- InAuSr in Pnma, no. 62: DFT (r2SCAN) states at the Fermi level per eV per atom of its element (Sr 4d) 0.35, states at the Fermi level per eV per atom of its element (Au 5d) 0.056, states at the Fermi level per eV per atom of its element (In 5s) 0.044, states at the Fermi level per eV per atom of its element (In 5p) 0.57
- SnInBa in P-6m2, no. 187: DFT (r2SCAN) field gradient Vzz (Ba) 3.33 ×10²¹ V/m², field gradient's asymmetry (Ba) 0.00, quadrupole coupling size (Ba) 19.0 MHz, highest NQR line (Ba) 9.50 MHz, field gradient Vzz (In) -2.37 ×10²¹ V/m², field gradient's asymmetry (In) 0.00
- (211) L12 Rh3Nb surface: DFT (r2SCAN) surface energy 2.9 J/m2
- Ta6InC3Se6 in P-31m, no. 162: DFT (r2SCAN) bulk modulus 51 GPa
- PtCu2Sn4 in R-3m: DFT (r2SCAN) absorption of a small sphere in water (400 to 700 nm) 11 μm²/μm³, absorption of a small sphere in water (700 to 1350 nm) 3.8 μm²/μm³
- AlNi2Si in P4/mmm, no. 123: DFT (r2SCAN) bulk modulus 193 GPa
- Zr2P3S in P4mm, no. 99: r²SCAN+rVV10 formation energy -1.3 eV/atom
- NiCo7Si16 in Fm-3m, no. 225: DFT (r2SCAN) highest mode slope 4.0 cm-1/GPa, highest mode Gruneisen parameter 1.96, least Gruneisen parameter of modes from 50 cm-1 1.2, bulk modulus 195 GPa
- dinickel germanide in P-1, no. 2: DFT (r2SCAN) resistivity times mean free path along worst axis 21.5 ×10⁻¹⁶ Ω m²
- CrCeN2 in P2_1/c, no. 14: DFT (r2SCAN) shear modulus 110 GPa, Young's modulus 277 GPa
- rocksalt terbium monotelluride: r²SCAN+rVV10 states at Fermi level with spin-orbit coupling 0.54 per eV per atom
- Sn2PtZr6 in P-62m, no. 189: DFT (r2SCAN) shear modulus 56.1 GPa, Young's modulus 146 GPa, Poisson ratio 0.30, density 8.16 g/cm³, hydrostatic bulk modulus 119 GPa, universal anisotropy index 0.66
- NbLiCs2S4 in P-1, no. 2, neutral Cs monovacancy (V_{Cs}), 2i site at (0.13, 0.2, 0.16), Cs-rich conditions: r²SCAN+rVV10 unrelaxed formation energy 4.78 eV
- ordered CuInSe1.75S0.25 in Imm2, no. 44: PET-MAD-S 1.6 (machine-learned potential) formation energy -0.6 eV/atom
- Y2La2O in P4/mmm, no. 123, neutral O monovacancy (V_{O}), 30-atom cell, chemical potentials of the pure elements: MACE-MPA-0 (machine-learned potential) formation energy 6.2 eV
- Nb5PS4 in P-6m2, no. 187: DFT (r2SCAN) formation energy -1.1 eV/atom
- Al2Pd5ScY2 in P4/mbm, no. 127: DFT (r2SCAN) width of hyperbolic range 0.00 eV, mean interband ε2 from 800 to 2500 nm 27
- Ru2YGe3 in Cmcm, no. 63: DFT (r2SCAN) permittivity at 633 nm (ε1) 5.7, permittivity at 633 nm (ε2) 16
- amorphous Si0.58Y0.37Al0.05OxNy (N/(N+O) = 0.44): r²SCAN+rVV10 (remark: a learned potential made the glass) mean Born charge (Al) 2.72 e, mean Born charge (N) -2.47 e, mean Born charge (O) -2.12 e, mean Born charge (Si) 3.16 e, mean Born charge (Y) 3.71 e
- B8 baria, H in an interstitial position (H_{i}), defect formation energy minimized over growth conditions: r²SCAN with HSE06 band edges (remark: further charges may be stable) formation energy with Fermi level at valence band top (charge -1) 4.38 eV
- CoWB in P2_1/m, no. 11: DFT (r2SCAN) absorption of a small sphere in water (400 to 700 nm) 9.8 μm²/μm³, absorption of a small sphere in water (700 to 1350 nm) 3.0 μm²/μm³
- PbHf2Ba3O9 in P-3m1, no. 164: SevenNet-0 (machine-learned potential) elastic constant C44 83.10 GPa, Poisson's ratio (Hill average) 0.254, longitudinal speed of sound in a polycrystal 5.453 km/s, transverse speed of sound in a polycrystal 3.133 km/s, elastic Debye temperature 417.1 K
- amorphous As17Ge19Se64: r²SCAN+rVV10 (remark: a learned potential made the glass) electronic dielectric constant 6.61, static dielectric constant 9.50
- BaSr5Te6 in C2/m, (10-1) surface, ending in BaSr5Te6 over BaSr5Te6: r²SCAN+rVV10 surface energy 0.4 J/m2